First-principles data

compound; space group; theory; width of hyperbolic range [eV]; mean interband ε2 from 800 to 2500 nm
CoNiSn6; C2/m; r²SCAN; 0.00; 69
elemental ruthenium; Fmm2, no. 42; r²SCAN; 0.00; 62
Pt4NiSc5; P4/mmm, no. 123; r²SCAN; 0.00; 8.6
Mo4W2Ta2Ti; C2/m, no. 12; r²SCAN; 0.00; 41
Al6Ag6Y; Immm, no. 71; r²SCAN; 0.00; 34
Ga3Au4Ba2Ge; P-4m2, no. 115; r²SCAN; 0.00; 40
AlCu6Sc2; P-3m1, no. 164; r²SCAN; 0.00; 53
In4I4Br; C2/m, no. 12; r2SCAN+rVV10; 0.00; 4.5
Hf4C2SbP; P-6m2, no. 187; r²SCAN; 0.07; 39
Sn4Ga4In3; Amm2, no. 38; r²SCAN; 0.00; 117
Cu2LaSr3O8; Amm2, no. 38; r²SCAN; 1.36; 4.1
InZnRhBa; R3m, no. 160; r²SCAN; 0.00; 41
AuNi4La2Ge3; P-4m2, no. 115; r²SCAN; 0.00; 30
Y2Ru3Ga; P63/mmc; r²SCAN; 0.00; 51
La4Sb2PS; P2/m, no. 10; r2SCAN+rVV10; 0.00; 2.2
TaNbAu4; Cmmm; r²SCAN; 0.00; 33